DFT results

1. (1 0 1) Mo$_{5}$Ir$_{4}$Ni surface (space group P4/mmm, tetragonal), film thickness 10.8 Å: SevenNet-0 (machine-learned potential) E$_{surf}$ 2.9 J m⁻²
2. (5 1 $\bar{2}$) AgZnInTe$_{3}$ surface (space group Cm, monoclinic): DFT (r2SCAN) E$_{surf}$ 0.3 J m⁻²
3. Cd2ZnSe3 (space group P3m1), (11-20) surface, 4.2 Å film: DFT (r2SCAN) E$_{surf}$ 0.3 J m⁻²
4. (10$\bar{1}$3) KScMo$_{3}$O$_{8}$ surface (space group P6$_{3}$mc, hexagonal): r2SCAN+U (remark: may be polar) E$_{surf}$ 0.7 J m⁻²
5. (10$\bar{1}$1) C14 Laves phase TaFe$_{2}$ surface, terminated by half a layer of Fe over 2 Fe: DFT (r2SCAN) E$_{surf}$ 2.9 J m⁻²
6. (11$\bar{2}$0) Ba$_{2}$PI surface (space group R$\bar{3}$m, rhombohedral), film thickness 9.4 Å: DFT-PBEsol E$_{surf}$ 0.5 J m⁻²
7. MoRu8 (space group I4/mmm), (301) surface: DFT (r2SCAN) E$_{surf}$ 2.5 J m⁻²
8. (2 0 3) In$_{5}$PbSb$_{3}$Te surface (space group P1, triclinic): r2SCAN+rVV10 E$_{surf}$ 0.5 J m⁻²
9. (11$\bar{2}$0) FrKI$_{2}$ surface (space group R$\bar{3}$m, rhombohedral), film thickness 13.0 Å: mBEEF (remark: doubtful: it includes the strain energy of another functional's geometry) E$_{surf}$ 0.2 J m⁻²
10. (1 3 0) TiSnO$_{4}$ surface (space group Cmmm, orthorhombic): r2SCAN+rVV10 E$_{surf}$ 1.5 J m⁻²
11. (20$\bar{2}$1) Sc$_{2}$Re$_{3}$Os surface (space group P6$_{3}$/mmc, hexagonal): DFT (r2SCAN) E$_{surf}$ 2.8 J m⁻²
12. TaCoB2 (space group Pnma), (100) surface, ending in Co over Ta: DFT (r2SCAN) E$_{surf}$ 3.6 J m⁻²
13. Cs5Ta2Nb3O10F10 (space group Pc), (010) surface: DFT (r2SCAN) E$_{surf}$ 0.3 J m⁻²
14. (1 1 2) Mg$_{4}$Mo$_{2}$O$_{9}$ surface (space group C2/c, monoclinic): DFT (r2SCAN) E$_{surf}$ 1.1 J m⁻²
15. CdGeN2 (space group Pna21), (110) surface: r2SCAN+rVV10 E$_{surf}$ 1.8 J m⁻²
16. (0 0 1) RhCuBe$_{2}$ surface (space group P4/mmm, tetragonal): DFT (r2SCAN) E$_{surf}$ 2.4 J m⁻²
17. (1 0 1) Tc$_{3}$Co$_{4}$Ge surface (space group I4/mmm, tetragonal): DFT (r2SCAN) E$_{surf}$ 2.5 J m⁻²
18. (1 0 0) Ag$_{4}$Ta$_{7}$NbF$_{48}$ surface (space group P1, triclinic): r2SCAN+D4 E$_{surf}$ 0.1 J m⁻²
19. (1 2 0) MnNi$_{2}$Ge$_{3}$ surface (space group Pnma, orthorhombic): DFT (r2SCAN) E$_{surf}$ 1.2 J m⁻²
20. (1 0 1) BaSrMnSe$_{3}$ surface (space group Pnma, orthorhombic), terminated by Sr over 2 Se and BaSe: r2SCAN+rVV10 E$_{surf}$ 0.7 J m⁻²
21. Li2LaGaS4 (space group I-42m), (101) surface: DFT (r2SCAN) E$_{surf}$ 0.6 J m⁻²
22. (1 0 3) FeCo$_{3}$Al$_{2}$ surface (space group P4/mmm, tetragonal): r2SCAN+rVV10 E$_{surf}$ 2.7 J m⁻²
23. (1 1 8) FeAlN$_{2}$ surface (space group P$\bar{4}$m2, tetragonal): DFT (r2SCAN) E$_{surf}$ 2.1 J m⁻²
24. (1 0 0) NbWMo surface (space group C2/m, monoclinic), film thickness 7.8 Å: HISS+SOC (remark: doubtful: it includes the strain energy of another functional's geometry) E$_{surf}$ 3.7 J m⁻²